Computed values

- F-43m GaAs(110) on F-43m BeS(110): r2SCAN+rVV10 with HSE06 band edges VBO (GaAs relative to BeS) 2.04 eV, CBO (GaAs relative to BeS) -0.735 eV
- TbB$_{4}$ (P4/mbm): DFT (PBE) aggregate shear modulus 145 GPa, E$_{iso}$ 342 GPa, aggregate Poisson's ratio 0.184, c$_{11}$ 445 GPa, c$_{12}$ 78.8 GPa, c$_{13}$ 36.1 GPa
- monoclinic ZrO$_{2}$ (P2$_{1}$/c), pair made of an oxygen monovacancy and aluminum incorporated on the zirconium sublattice: DFT (r2SCAN) lowest total energy found for defects 4.91 Å apart minus that of the nearest pair in the +1 charge state 0.73 eV, lowest total energy found for defects 5.02 Å apart minus that of the nearest pair in the +1 charge state 0.83 eV
- Am$_{2}$Ti$_{2}$O$_{5}$S$_{2}$ (I4/mmm): DFT (r2SCAN) volume-normalised absorption cross-section of a small spherical particle in water over 400–700 nm 4.4 μm²/μm³, volume-normalised absorption cross-section of a small spherical particle in water over 700–1350 nm 4.7 μm²/μm³
- Ca$_{3}$Ga$_{2}$Si$_{3}$O$_{12}$ garnet: DFT (r2SCAN) r²SCAN energy gap without spin-orbit interaction 5.29 eV
- KCuAsO4 (I-4): DFT (r2SCAN) hull distance 74 meV per atom, cohesive energy 4.06 eV/atom, crystallographic density D$_{x}$ 3.60 g/cm3
- RbZnP (P6$_{3}$/mmc), (11-20) slab, 10.1 Å film: DFT (r2SCAN) surface energy 0.47 J/m2
- TiCo$_{6}$Ga (P4/mmm): DFT (r2SCAN) magnetization 0.93 T, spin polarization P at the Fermi energy -55 %